DFT results

hexagonal Ni12Pr2Si7 (P-6, #174), (10-10) facet; RPBE; RPBE ΔE_ads(*H): -0.42 eV; RPBE ΔE_ads(*S): -2.00 eV; RPBE adsorption energy difference E_ads(H) − E_ads(S): 1.58 eV
trigonal AgCl6CuMn (P-31c, #163); DFT-HSE06; calculated band gap Eg: 0.13 eV
monoclinic CaLu2O4 (P2/m, #10); DFT-HSE06; calculated minimum direct band gap: 4.61 eV; calculated band gap including spin-orbit coupling: 4.57 eV; density ρ: 7.13 g/cm3; decomposition energy (negative if stable): 173 meV atom⁻¹ [measured: CaLu2O4 (CaFe2O4 type, Pnma): density = 8.09 g/cm³ (single crystal, X-ray diffraction)]
Zr2Pt2GaSb (I-42d), at 300 K; DFT-r2SCAN; upper cut-off frequency enclosing 50% of the integrated spectral thermal conductivity κ(ω) for 100 nm grains: 77 1/cm; upper cut-off frequency enclosing 90% of the integrated spectral thermal conductivity κ(ω) for 100 nm grains: 144 1/cm
orthorhombic Cu4LaO8Sr2 (Cmmm, #65); DFT-r2SCAN; (ρλ)_max (worst transport axis): 499 ×10⁻¹⁶ Ω m²
orthorhombic F5In3O2 (Pnma, #62); DFT-r2SCAN; bulk modulus B: 123 GPa
orthorhombic CoCr2Ir5 (Amm2, #38); DFT-r2SCAN; shear elastic modulus: 152 GPa; Young's modulus: 379 GPa; Poisson ratio (ν): 0.24; density ρ: 17.4 g/cm3; bulk modulus: 247 GPa; universal anisotropy: 0.22
orthorhombic Br2K5NaO2 (Amm2, #38); r2SCAN+rVV10; distance to the convex hull: 13 meV atom⁻¹; cohesive energy Ec: 2.98 eV per atom; density ρ: 2.65 g/cm3
Pd7Se2 (P21/c); r2SCAN+rVV10; bulk modulus B: 155 GPa
Hg2ZnTe2Se (Imm2); HSE06 with spin-orbit coupling; offset of the smallest direct gap above the band gap from the HSE06 hybrid functional with spin-orbit interaction: 0.00 eV
amorphous-SiO2/mostly crystalline HfO2 interface with an oxide layer of Mg and Ta in a 75:25 ratio; DFT-r2SCAN (remark: a learned potential made the glass); ΔVt: -0.267 V; added stack thickness Δt: 1.932 Å; (E − E_crystalline oxide) per cation: 0.074 eV
trigonal S2Se4Sn2Zr (P3m1, #156), Pb substitutional on Sn (next to 3 S and 3 Se), 1 in every 8 substituted; HSE06+D3(BJ) (remark: doubtful); calculated largest eigenvalue gap in the neighborhood of the Fermi level: 0.511 eV
cubic zirconium tungstate (P213, #198); DFT-r2SCAN; slope of ω(P) for the highest-energy phonon: 6.4 cm-1/GPa; mode Grüneisen parameter of the highest-frequency phonon: 0.62; minimum Grüneisen coefficient of vibrational modes with wavenumbers of at least 50 cm-1: -8.5; bulk modulus B: 100 GPa [measured: bulk modulus = 72.5 GPa (cubic)]
tetragonal Al7La2Ni (I41md, #109); DFT-r2SCAN; plasma frequency: 3.13 eV; root mean square (RMS) electron velocity on the Fermi surface: 6.01 ×10⁵ m/s; resistivity–mean free path product (ρλ): 33.2 ×10⁻¹⁶ Ω m²; minimum plasma energy ħω_p: 2.67 eV; largest principal value of ωp: 3.34 eV; best-axis ρλ: 30.6 ×10⁻¹⁶ Ω m²
GdNiO2 (P4/mmm), at 12 GPa; PET-OMat-S (machine-learned potential); average volume per atom: 11.3 Å^3/atom
orthorhombic Al3Sc2Zn4 (Cmce, #64); DFT-r2SCAN; E_form: -0.31 eV per atom